First-principles data

[DFT (r2SCAN)] MgNiPd2 [P4/mmm, no. 123]: distance to the convex hull = 94 meV/atom, cohesive energy E_c = 3.99 eV atom⁻¹, density of states at the Fermi energy = 0.42 per eV per atom, bare Sommerfeld coefficient = 4.00 mJ/(mol K²), crystallographic density D_x = 8.76 g/cc